We ran r2SCAN with HSE06 band edges on an O vacancy in cesium scandium molybdate (CsScMo₂O₈) in P-3m1, #164 (lattice site 6i, frac. coords [0.17, 0.83, 0.35]) (remark: further charges may be stable) and found that its unpaired electron count at charge +2 is 0.00, its unpaired electron count at charge +1 is 1 and its unpaired electron count at charge 0 is 0.00.
We ran r2SCAN with HSE06 band edges on Ni on Ti's site in PbTiO3 in C2/c (site 4e at 0 0.7 0.25) (remark: further charges may be stable) and found that its unpaired electron count at charge -4 is 0.00.
We ran r2SCAN with HSE06 band edges on Mg replacing In in YInF₆ in Fm-3m, #225 (remark: further charges may be stable) and found that its unpaired electron count at charge 0 is 1 and its unpaired electron count at charge -1 is 0.00.
When an As vacancy in Na₈GeAs₄ in Fd-3m, #227 is calculated with r2SCAN with HSE06 band edges, the unpaired electron count at charge +2 is 1 and the unpaired electron count at charge +1 is 0.00.